Computed values

We ran r2SCAN on rhombohedral CsNi₃HgSe₂ (R3̄m) (remark: the magnetic order is undecided) and found that its total spin moment is 0.9 μB per formula unit.